Tl3AsSe2S (space group Cm) by PET-OMat-S (machine-learned potential) → volume of the unit cell 432.5 Å³, number of formula units Z 2
Rb2TaO2N (space group Cmcm) by HSEsol → volume of the unit cell 445.4 Å³, number of atoms in the cell 24
AgAl2Te4 (space group P-42m) by rMS-RPBEl → volume of the unit cell (7 atoms) 227.5 Å³, volume per atom 32.50 Å³
CuAl2-type Cr2B by PBEsol → volume of the unit cell 109.4 Å³, number of formula units Z 4
LuSc3Os8 (space group P3m1) by PBEsol → volume of the unit cell (Z = 1) 197.6 Å³, volume per atom 16.47 Å³
Ru3Sb (space group P6_3/mmc) by SevenNet-0 (machine-learned potential) → volume of the unit cell (Z = 2) 125.9 Å³
TaVAu10 (space group Imm2) by r2SCAN (remark: not the ground state; doubtful) → volume of the unit cell (Z = 2) 414.7 Å³
SrTaH7 (space group P21/m) by HSE06 → volume of the unit cell 178.3 Å³, number of formula units Z 2